- Mn5Ba5O13 (No. 83), at the lattice parameters of Sr5Mn5O13: hybrid DFT (HSE06) net magnetic moment 0.83 μB per atom
- gadolinium monoantimonide (GdSb) (No. 225): hybrid DFT (HSE06) computed band gap 0.00 eV
- W5O12 (No. 39): DFT (r2SCAN) bulk modulus 148 GPa
- K2La2Se3 (R-3m): r²SCAN+rVV10 barrier to sliding 0.24 meV/Å², barrier to sliding, at the harder gap if there are two 0.24 meV/Å²
- coesite (silicon(IV) oxide), +1% (010) biaxial strain: DFT-PBEsol lowest optical phonon at the zone centre (negative if imaginary) 70.68 cm⁻¹, mean electronic relative permittivity 2.669, long-wavelength refractive index (mean over directions) 1.634 [expt.: unstrained SiO2 (amorphous): electronic permittivity = 2.13 (293 K, square of refractive index); unstrained SiO2 (coesite, monoclinic, C2/c): refractive index = 1.599 (at 589 nm)]
- AlTa6Ge (No. 200): DFT (r2SCAN) absorption of a small sphere in water (400 to 700 nm) 12 μm²/μm³, absorption of a small sphere in water (700 to 1350 nm) 4.9 μm²/μm³
- Ir(111) in contact with SnO2-ended BaSnO3(001) (cubic perovskite structure): r²SCAN+rVV10 (remark: this method failed a lab check: a work of adhesion's change between two substrates) work of separation 1.89 J/m², work of adhesion (at most twice the metal's surface energy) 1.89 J/m², contact angle 110 degrees
- ilmenite silver metaantimonate: r²SCAN with the gap of HSE06, with independent particles highest principal long-wave refractive index 1.99, energy of the single oscillator that stands for its dispersion 7.5 eV
- disodium tetrahydrogen orthotellurate (Na2H4TeO6) (No. 15): r²SCAN+rVV10 gap slope with pressure 59.9 meV/GPa, computed gap slope with log volume -2.66 eV, computed least direct gap slope with log volume -2.63 eV, hydrostatic bulk modulus 44.3 GPa
- La10In3Sb3 (P-62m): DFT (r2SCAN) states at the Fermi level 0.61 per eV per atom
- PtMgSbO6 (No. 163): DFT (r2SCAN) (remark: metallic, and in good metals electrons carry most of the heat) bulk over shear modulus 2.02, longitudinal sound speed 5.64 km/s, transverse sound speed 3.08 km/s, mean sound speed 3.44 km/s, Debye temperature 456 K, minimum lattice thermal conductivity 1.3 W/(m K)
- rock-salt TiN (Fm-3m): DFT-PBE net magnetic moment 0.00 μB per atom